Calculated properties

Task: estimate the r²SCAN result for the La-Cu-Sn compound La$_{3}$Cu$_{2}$Sn$_{7}$ (Cmmm).
Answer: real permittivity ε′ at 633 nm -4.9 and imaginary dielectric function ε$_{2}$(633 nm) 21

Q: What does r²SCAN+rVV10 give for the yttrium hafnium antimonide Y$_{5}$HfSb$_{6}$ (C2/m)?
A: The real permittivity ε′ at 633 nm is 9.9 and the imaginary dielectric function ε$_{2}$(633 nm) is 13.

Q: What does r²SCAN+rVV10 give for the lanthanum bismuth nitride La$_{2}$BiN (P4/nmm)?
A: The real permittivity ε′ at 633 nm is 13 and the imaginary dielectric function ε$_{2}$(633 nm) is 7.5.

Q: What does r²SCAN give for the Ni-Pd-Sn compound NiPd$_{2}$Sn$_{4}$ (R$\bar{3}$m)?
A: The real permittivity ε′ at 633 nm is -4.9 and the imaginary dielectric function ε$_{2}$(633 nm) is 24.